Cu2InAlSe3S [P1]; r2SCAN + SOC (remark: The undoped crystal's own electrons and holes change the coefficient by 10 μV/K or more up to 10¹⁹ per cm³ at 900 K, and the second set's often at heavier doping and lower temperature too. Those values hang on the gap, and on giving electrons and holes the same relaxation time. r2SCAN usually makes a gap too narrow. HSE06 gives these bands a gap of 1.55 eV); σ/τ at zero doping and T = 600 K 0.0027 ×10¹⁸ per Ω m s; σ/τ at zero doping and T = 900 K 0.068 ×10¹⁸ per Ω m s
tetragonal Cd2Hg2MgTe5 [I-4m2, #119]; HSE06 + SOC; intrinsic electrical conductivity in the a direction divided by the relaxation time at 600 K 0.0017 ×10¹⁸ per Ω m s; intrinsic electrical conductivity in the a direction divided by the relaxation time at 900 K 0.038 ×10¹⁸ per Ω m s; intrinsic c-axis conductivity per unit relaxation time (σc/τ) at T = 600 K 0.0014 ×10¹⁸ per Ω m s; intrinsic c-axis conductivity per unit relaxation time (σc/τ) at T = 900 K 0.030 ×10¹⁸ per Ω m s
Bi2Se2S [Immm]; r2SCAN + SOC (remark: The undoped crystal's own electrons and holes change the coefficient by 10 μV/K or more up to 10¹⁹ per cm³ at 300 K, up to 10²⁰ at 600 K and up to 10²⁰ at 900 K, and the second set's often at heavier doping and lower temperature too. Those values, of which some even have their sign reversed, hang on the gap, and on giving electrons and holes the same relaxation time. r2SCAN usually makes a gap too narrow. HSE06 gives these bands a gap of 0.10 eV); intrinsic c-axis conductivity per unit relaxation time (σc/τ) at room temperature 0.18 ×10¹⁸ per Ω m s; intrinsic c-axis conductivity per unit relaxation time (σc/τ) at T = 600 K 0.95 ×10¹⁸ per Ω m s; intrinsic c-axis conductivity per unit relaxation time (σc/τ) at T = 900 K 2.5 ×10¹⁸ per Ω m s
orthorhombic La2Li2Si3 [Cmcm, #63]; r2SCAN + SOC (remark: The undoped crystal's own electrons and holes change the coefficient by 10 μV/K or more up to 10²⁰ per cm³ at 300 K, up to 10²¹ at 600 K and up to 10²¹ at 900 K, and the second set's often at heavier doping and lower temperature too. Those values, of which some even have their sign reversed, hang on the overlap, and on giving electrons and holes the same relaxation time. r2SCAN can close a real gap. HSE06 gives these bands no gap); σ/τ at zero doping and T = 300 K 45 ×10¹⁸ per Ω m s; σ/τ at zero doping and T = 600 K 53 ×10¹⁸ per Ω m s; σ/τ at zero doping and T = 900 K 60 ×10¹⁸ per Ω m s
rhombohedral BiSrO3 [R-3c, #167]; r2SCAN + SOC (remark: The undoped crystal's own electrons and holes change the coefficient by 10 μV/K or more up to 10²¹ per cm³ at 300 K, up to 10²¹ at 600 K and up to 10²¹ at 900 K, and the second set's often at heavier doping and lower temperature too. Those values hang on the overlap, and on giving electrons and holes the same relaxation time. r2SCAN can close a real gap. HSE06 gives these bands no gap); intrinsic electrical conductivity in the a direction divided by the relaxation time at room temperature 220 ×10¹⁸ per Ω m s; intrinsic electrical conductivity in the a direction divided by the relaxation time at 600 K 220 ×10¹⁸ per Ω m s; intrinsic electrical conductivity in the a direction divided by the relaxation time at 900 K 220 ×10¹⁸ per Ω m s; intrinsic c-axis conductivity per unit relaxation time (σc/τ) at room temperature 210 ×10¹⁸ per Ω m s; intrinsic c-axis conductivity per unit relaxation time (σc/τ) at T = 600 K 210 ×10¹⁸ per Ω m s; intrinsic c-axis conductivity per unit relaxation time (σc/τ) at T = 900 K 210 ×10¹⁸ per Ω m s
orthorhombic inverse perovskite Sr3SiO; HSE06 + SOC; σ/τ at zero doping and T = 600 K 0.0043 ×10¹⁸ per Ω m s; σ/τ at zero doping and T = 900 K 0.085 ×10¹⁸ per Ω m s
monoclinic SnHgAg2TeS3 [Cm, #8]; HSE06 + SOC; σ/τ at zero doping and T = 600 K 0.0092 ×10¹⁸ per Ω m s; σ/τ at zero doping and T = 900 K 0.14 ×10¹⁸ per Ω m s
monoclinic Au2SbS2 [C2/m, #12]; HSE06 + SOC; ratio of electrical conductivity to relaxation time along the highest-conductivity axis at 600 K without doping 0.00027 ×10¹⁸ per Ω m s; ratio of electrical conductivity to relaxation time along the highest-conductivity axis at 900 K without doping 0.024 ×10¹⁸ per Ω m s; undoped σ/τ along the second-best conducting axis at 600 K 6.8e-05 ×10¹⁸ per Ω m s; undoped σ/τ along the second-best conducting axis at 900 K 0.0058 ×10¹⁸ per Ω m s; smallest principal value of intrinsic σ/τ at 600 K 1.8e-05 ×10¹⁸ per Ω m s; smallest principal value of intrinsic σ/τ at 900 K 0.0012 ×10¹⁸ per Ω m s